Calculated properties

Compound, Space group, Functional, Result
tetragonal AgAlGeS4, "I-4, no. 82", AM05, cell volume 312.9 Å³; number of atoms in the cell 14
Hf2TaWSi2, P-4m2, DFT-r2SCAN, cell volume (6 atoms) 103.3 Å³
(NH4)3PbBiGe2Te4F4, R3m, optB86b-vdW, cell volume (hexagonal axes) 1301 Å³; number of formula units Z 3; volume per atom 16.06 Å³
tetragonal SrLa2Te2F4, "I4/mmm, no. 139", DFT-PBEsol, cell volume 368.4 Å³; number of atoms in the cell 18
cubic Cr8Mn15B6, "Fm-3m, no. 225", DFT-PBE, cell volume 1170 Å³; number of atoms in the cell 116
monoclinic Rb2Na9LiO6, "Pm, no. 6", DFT-r2SCAN, cell volume (18 atoms) 266.4 Å³
monoclinic Ti3GeO8, "P2/m, no. 10", PBE0, cell volume (12 atoms) 120.6 Å³
tetragonal GaAl2N3, "I-4m2, no. 119", DFT-PBEsol, cell volume (12 atoms) 129.3 Å³; volume per atom 10.77 Å³
α-aluminum, -, DFT-PBE, cell volume (4 atoms) 65.86 Å³
2H-molybdenum sulfide selenide, "P63mc, no. 186", r2SCAN+rVV10, cell volume 116.8 Å³; number of atoms in the cell 6
monoclinic Y2AlCo2Ir, "C2/m, no. 12", DFT-PBEsol, cell volume 193.2 Å³; number of formula units Z 2
trigonal MgAl2CS2, "P-3m1, no. 164", DFT-PBE, cell volume 95.52 Å³; number of atoms in the cell 6